Formula	System	Theory	Result
CaC2-type strontium carbide	+1% uniaxial strain along [110]	PBE0@PBE	calculated smallest direct gap 4.510 eV
skutterudite-type nickel triphosphide	-	r²SCAN, from the Fermi surface	average plasma frequency 2.67 eV